Within r2SCAN+rVV10, RhTiTe4 (C2/m) is found to have an interband ε2 (0.5 eV) of 11, an interband ε2 (0.75 eV) of 11, an interband ε2 (1 eV) of 11, an interband ε2 (1.25 eV) of 14, an interband ε2 (1.5 eV) of 16 and an interband ε2 (2 eV) of 16.
CaLa2N2 (Immm) was studied in r2SCAN, where its reflectance (450 nm) equals 23 %, its reflectance (550 nm) equals 16 %, its reflectance (633 nm) equals 21 % and its reflectance (650 nm) equals 24 %.
Within r2SCAN, Cr3Co2N (P4132) is found to have a mean Bader charge (Cr) of 0.86 e, a mean Bader charge (Co) of -0.49 e and a mean Bader charge (N) of -1.60 e.
Within PBEsol, LaCu2Ga2 (I4/mmm) is found to have a lowest optical phonon at the zone centre (negative if imaginary) of 29.51 cm⁻¹.
Au2HfAl (Fm-3m) was studied in r2SCAN, where its bulk modulus equals 158 GPa.
Within r2SCAN, TlLuP2S6 (P21) is found to have a field gradient Vzz (Tl) of -4.55 ×10²¹ V/m², a field gradient's asymmetry (Tl) of 0.60, a field gradient Vzz (Lu) of 7.83 ×10²¹ V/m², a field gradient's asymmetry (Lu) of 0.29, a quadrupole coupling size (Lu) of 660 MHz and a highest NQR line (Lu) of 140 MHz.
HfPdZn4 (P6/mmm) was studied in r2SCAN, where its elastic constant (C11) equals 229 GPa, its elastic constant (C12) equals 80.9 GPa, its elastic constant (C13) equals 86.5 GPa, its elastic constant (C33) equals 208 GPa and its elastic constant (C44) equals 43.7 GPa.
The (110) surface plane of Sc3AgN (Pm-3m) was studied in r2SCAN, where its work function equals 2.83 eV.
CuMn(CO3)2 (P21/c) was studied in r2SCAN+U, where its volume equals 9.9 Å³ per atom.
CdLaPt2Al2 (P-3m1) was studied in HSE06, where its formation energy equals -0.98 eV per atom.
BaRhO2 (Cmcm) was studied in r2SCAN, where its calculated band gap equals 0.00 eV.
Within r2SCAN+U, CuPdPt2O6 (Cmmm) is found to have a formation energy of -0.75 eV per atom.
Within r2SCAN, a dilute Bi dopant in α-Nb2C (Pnma) (remark: it replaces Nb; with a chemical potential of -0.29 eV for the replaced atom) is found to have a heat of solution from its element of 4.00 eV.
half-Heusler MgPtSb was studied in r2SCAN, where its shear modulus equals 38.2 GPa, its Young's modulus equals 102 GPa, its Poisson ratio equals 0.34, its density equals 9.09 g/cm³, its hydrostatic bulk modulus equals 105 GPa and its universal anisotropy index equals 0.06.
Substitutional Sb on the S site (SbS) (next to 5 Pb and 1 Sr) in SrPb3S4 (Cmmm) (substituted fraction x = 1/16) was studied in r2SCAN+rVV10, where its substitution energy equals 2.79 eV.
HgTa3O7F3 (Amm2) was studied in HSE06, where its calculated least direct gap equals 2.89 eV, its density equals 7.73 g/cm³ and its energy above competing phases equals 114 meV/atom.